{"formula": "CsMgAgSe2", "sg": "Cmme, #67", "xc": "PBEsol", "frequency of the lowest Γ-point optical mode (negative values denote imaginary frequencies) [cm⁻¹]": 21.46, "orientationally averaged electronic relative permittivity ε_r,∞": 5.168, "mean long-wavelength refractive index": 2.273}
{"formula": "TaNb2W2Mo", "sg": "Cmmm", "xc": "HSE06", "frequency of the lowest Γ-point optical mode (negative values denote imaginary frequencies) [cm⁻¹]": 63.16}
{"formula": "Y3CuZn2", "sg": "P-3m1", "xc": "PBEsol", "frequency of the lowest Γ-point optical mode (negative values denote imaginary frequencies) [cm⁻¹]": 62.78, "phonon-induced electrical resistivity parallel to the basal plane at 300 K [micro-ohm cm]": 73.39, "phonon-limited resistivity along the c axis at 300 K [micro-ohm cm]": 98.86, "electron-phonon mass enhancement parameter λ": 0.618, "mean free path l_e of conduction electrons at 300 K [nm]": 2.375}
{"formula": "ordered Cd0.75Hg0.25O", "sg": "Pm-3m, #221", "xc": "PBEsol", "frequency of the lowest Γ-point optical mode (negative values denote imaginary frequencies) [cm⁻¹]": 74.91}